First-principles data

r2SCAN predicts that orthorhombic barium aluminum oxide in Ama2 (remark: signs depend on the cell's orientation) has an electronic EO coefficient r33^el of 0.52 pm/V, an electronic EO coefficient r51^el of -0.17 pm/V, an electronic EO coefficient r23^el of -0.41 pm/V, an electronic EO coefficient r13^el of -0.16 pm/V and an electronic EO coefficient r42^el of -0.42 pm/V. r2SCAN and r2SCAN+rVV10 gives tetragonal Ag1 In5 Te8 in P-42m (remark: signs depend on the cell's orientation) an electronic EO coefficient r41^el of 6.26 pm/V and an electronic EO coefficient r63^el of 6.31 pm/V. r2SCAN predicts that RhPS in P213 (remark: signs depend on the cell's orientation) has an electronic EO coefficient r41^el of 0.08 pm/V. r2SCAN and r2SCAN+rVV10 predicts that rhombohedral Se1 Te2 in R3m (remark: signs depend on the cell's orientation) has an electronic EO coefficient r22^el of -0.29 pm/V, an electronic EO coefficient r33^el of -6.25 pm/V, an electronic EO coefficient r51^el of -0.78 pm/V and an electronic EO coefficient r13^el of -0.38 pm/V. r2SCAN and r2SCAN+rVV10 predicts that BaSrMgAsP in Cmc21 (remark: signs depend on the cell's orientation) has an electronic EO coefficient r33^el of 2.00 pm/V, an electronic EO coefficient r13^el of -0.29 pm/V, an electronic EO coefficient r42^el of -0.06 pm/V, an electronic EO coefficient r51^el of -0.29 pm/V and an electronic EO coefficient r23^el of -0.06 pm/V. r2SCAN and r2SCAN+rVV10 predicts that monoclinic Mg1 Se2 Zn1 in Cm (remark: signs depend on the cell's orientation) has an electronic EO coefficient r11^el of -1.56 pm/V, an electronic EO coefficient r23^el of 1.26 pm/V, an electronic EO coefficient r42^el of 1.29 pm/V, an electronic EO coefficient r31^el of 0.91 pm/V, an electronic EO coefficient r53^el of 0.89 pm/V and an electronic EO coefficient r21^el of 0.68 pm/V. r2SCAN predicts that CsCd(NO2)3 in R3 (remark: signs depend on the cell's orientation) has an electronic EO coefficient r33^el of 3.06 pm/V, an electronic EO coefficient r11^el of -0.25 pm/V, an electronic EO coefficient r13^el of 0.98 pm/V, an electronic EO coefficient r41^el of 0.00 pm/V, an electronic EO coefficient r51^el of 0.98 pm/V and an electronic EO coefficient r22^el of 0.18 pm/V. r2SCAN gives Mg2Si5N8 in Cc (remark: signs depend on the cell's orientation) an electronic EO coefficient r53^el of -0.26 pm/V, an electronic EO coefficient r33^el of 0.23 pm/V, an electronic EO coefficient r11^el of 0.09 pm/V, an electronic EO coefficient r21^el of 0.07 pm/V, an electronic EO coefficient r13^el of -0.09 pm/V and an electronic EO coefficient r51^el of -0.09 pm/V.